{"formula": "κ-alumina", "xc": "MACE-MPA-0 (machine-learned potential)", "unit-cell volume (40 atoms) [Å³]": 370.6}
{"formula": "GdCuSi", "sg": "No. 194", "xc": "MACE-MPA-0 (machine-learned potential)", "unit cell volume [Å³]": 115.1, "number of formula units Z": 2, "volume per atom [Å³]": 19.18}